YFe2Ni in R-3m
functional: r2SCAN
remark: metallic, and in good metals electrons carry most of the heat
ratio of bulk to shear moduli (K/G): 2.41
longitudinal sound velocity vL: 4.97 km/s
transverse wave speed cT: 2.57 km/s
average sound velocity: 2.87 km/s
Debye characteristic temperature: 344 K
minimum lattice thermal conductivity κ_min: 0.91 W/(m·K)

Cd₄MgSeTe₄ in R3m
functional: PBEsol
minimum optical phonon frequency ω_min at the Γ point (imaginary modes negative): 20.56 1/cm
Tr(κL)/3 at 300 K: 4.023 W/(m·K)
lattice thermal conductivity perpendicular to the c axis at 300 K: 4.263 W/(m·K)
average lattice thermal conductivity of the isotopically pure crystal at 300 K: 4.087 W/(m·K)

Cd6Se5S in P31m
functional: PBEsol
mean atomic volume: 27.5 Å³ per atom

Cd2Al2S2Se3 in P-3m1
functional: PBEsol+D3(BJ)
mean atomic volume: 22.1 Å³ per atom

Ba₃HfMn₂O₉ in P3m1
functional: PBEsol+U
maximum local spin moment: 2.983 μB

La₄GeSbSe₂ in P2/m
functional: r²SCAN+rVV10
Drude plasma frequency: 3.19 eV
Fermi velocity vF (rms): 6.52 ×10⁵ m/s
interconnect figure of merit ρλ: 31.7 ×10⁻¹⁶ Ω m²
min. plasma freq.: 3.11 eV
maximum Drude plasma frequency: 3.26 eV
resistivity × MFP along the best axis: 30.6 ×10⁻¹⁶ Ω m²

indium(II) sulfide (InS) in Pnnm
functional: r²SCAN+SOC
energy separation of the spin-split valence bands: 0.00 meV
valence-band spin-splitting coefficient α: 0.00 eV Å
magnitude of the conduction-band spin splitting: 0.00 meV
SOC-induced spin-splitting parameter α (conduction band): 0.00 eV Å

NaPuCl₆ in P-31m
functional: r²SCAN+rVV10
ab-plane effective electron mass: 16 m_e